{"formula": "tetragonal ScHfAl", "sg": "P4/nmm, No. 129", "xc": "r2SCAN+rVV10", "unit cell volume (6 atoms) [Å³]": 131.0}
{"formula": "alpha-AgAlO2", "xc": "WC", "unit cell volume (hexagonal axes) [Å³]": 133.2, "number of formula units Z": 3, "volume per atom [Å³]": 11.10}